First-principles data

1. monoclinic GdPaPt₂ (space group P2₁/m, monoclinic): r2SCAN unit cell volume (8 atoms) 181.3 Å³
2. L12-ordered Fe₃Pt: r2SCAN+rVV10 unit cell volume (4 atoms) 51.93 Å³
3. orthorhombic Rb₄AuI₃ (space group Cmmm, orthorhombic): r2SCANh unit-cell volume (16 atoms) 779.4 Å³
4. tetragonal VW₅Mo₄ (space group P4/mmm, tetragonal): r2SCAN unit cell volume (Z = 1) 155.1 Å³